Computed values

[HSE06] intermetallic Nb₂VRh in P4/mmm, under biaxial strain of +1.5% in the (001) plane: calculated E_gap = 0.00 eV
[r2SCAN with HSE06 band edges] AlTaO4 in C2/m, Ta on Al's site, in the growth that favours it most: charge-state +2 formation energy (E_F at the VB maximum) = -7.16 eV, charge-state +1 formation energy (E_F at the VB maximum) = -2.85 eV, charge-state -1 formation energy (E_F at the VB maximum) = 6.93 eV, charge-state -2 formation energy (E_F at the VB maximum) = 12.99 eV
[r2SCAN's bands fitted to HSE06's (with spin-orbit coupling)] magnesium cadmium telluride (MgCdTe₂) in I4̄2d, temperature: 600, bands: hse06, carriers: electrons, doping: 19: SOC-included HSE06 gap of the input bands = 2.10 eV
[r2SCAN+rVV10] cesium mercury chloride (Cs₄Hg₃Cl₁₀) in I4/mmm: ⟨V_Bader⟩(Cs) = 37.9 Å3, ⟨V_Bader⟩(Hg) = 19.0 Å3, ⟨V_Bader⟩(Cl) = 31.0 Å3
[r2SCAN+rVV10] cubic BaO (100) on a hexagonal Al₅C₃N (0001) substrate: W_sep = 0.960 J/m^2, minimum distance across the interface d_min = 1.91 Å, interface dipole potential = -2.08 eV
[HSE06] intermetallic RuCoNiAl in I4̄m2: magnetization M = 0.98 μB/atom
[r2SCAN] strontium calcium sulfide (SrCa₂S₃) in P3̄m1: heat of formation = -2.45 eV per atom
[r2SCAN+rVV10] barium scandium silver antimonide (Ba₂ScAg₃Sb₄) in P4̄m2: density of states at the Fermi level = 0.45 per eV per atom
[r2SCAN] strontium yttrium niobium oxide (Sr₂YNbO₆) in C2/m (remark: has imaginary modes): phonon ω_min (imaginary modes negative) = -74 cm^-1, maximum phonon frequency = 795 cm^-1
[r2SCAN] TiFeAl5 in P4/mmm: compression modulus = 111 GPa
[r2SCAN] intermetallic Ca₂IrCu in Amm2, 193Ir Mössbauer spectrum: Ir isomer shift δ (vs. Ir metal) = 1.83 mm/s
[r2SCAN with HSE06 band edges] ZnO (0001̄)/AgZn interface (remark: this method failed its lab check): n-SBH = 0.25 eV, p-SBH = 2.25 eV
[r2SCAN] K₂Ca(SO₄)₂·H₂O in P2₁/m: optical dielectric constant = 2.34, ε_0 − ε_∞ = 3.96, RI = 1.53, birefringence δ = 0.017, R (below E_g) = 0.044, electronic polarizability volume = 15.4 Å³ per formula unit [experiment: size of the birefringence = 0.017 (syngenite)]
[r2SCAN shifted to the HSE06 gap] CsYTe₃O₈ in R3̄: refractive index perpendicular to the c axis at 589 nm = 2.04, c-axis refractive index at 589 nm = 2.03
[HSE06] intermetallic SrRuNi in Imma: wavenumber of the lowest-lying optical phonon at the Brillouin zone centre (negative if imaginary) = 51.46 cm^-1
[r2SCAN] palladium silver arsenide (Pd₅AgAs) in P4/mmm: Pd-4d N(E_F) per eV per Pd atom = 0.29, Ag-4d N(E_F) per eV per Ag atom = 0.073, As-4s N(E_F) per eV per As atom = 0.12, As-4p N(E_F) per eV per As atom = 0.29
[PBE0] α-quartz SiO₂, C_{Si}–V_{O} pair (remark: C_Si–v_O(+2) may not be converged): pair binding energy (isolated defects minus complex) for C_{Si}⁰ + V_{O}²⁺ → (C_{Si}-V_{O})²⁺ = 3.25 eV
[r2SCAN+rVV10] MgI2 on ZrNCl: binding energy E_b = 10.2 meV Å⁻², van der Waals gap = 3.53 Å, interface dipole energy = 0.0314 eV
[r2SCAN with HSE06 band edges] half-Heusler ZrRhSb, Ge_{Sb}: ε(0/1-) − E_v = 0.03 eV, E_c − ε(0/1-) = 1.51 eV
[r2SCAN+U+rVV10] nickel gallium chloride (NiGa₂Cl₈) in C2/c, at T = 300 K: median group velocity v_g of the heat carriers in the direction of maximum thermal conductivity = 1.6 km s⁻¹, median lifetime of the phonons responsible for heat conduction along the easiest heat-flow direction = 5.1 ps
[r2SCAN+U] lithium vanadium fluoride (LiVF₃) in R3c: shortest Li–F distance = 1.90 Å, shortest V–F distance = 2.08 Å
[r2SCAN] TlCuZrS3 in Cmcm: dν/dP of the highest-wavenumber mode = 6.5 cm-1/GPa, Grueneisen coefficient of the highest-lying vibrational mode = 0.82, minimum phonon Gruneisen parameter with a low-frequency cutoff of 50 cm-1 = 0.41, bulk modulus (K) = 43 GPa
[r2SCAN] Sr₂Cu₄Ge₃Sb in P4̄m2: heat of formation = -0.37 eV per atom
[r2SCAN+rVV10] cubic antiperovskite Ca₃SbN, (1 0 0) face (remark: may be polar): surface energy σ = 1.16 J/m^2